Calculated properties

Calculations on hexagonal La₅ZnSi₃ (P-62m) with r²SCAN yield a volume magnetization μ0M of 0.089 T and a DOS spin polarization at EF of 13 %.

With r²SCAN, we obtain for monoclinic CuReF₆ (Cc) a volume magnetization μ0M of 0.23 T.

Calculations on rhombohedral CaBi₂ScO₆ (R3) with r²SCAN yield a volume magnetization μ0M of 0.081 T.

With r²SCAN, we obtain for cubic CaLa₁₂Co₆ (Im-3) a volume magnetization μ0M of 0.012 T and a DOS spin polarization at EF of -1 %.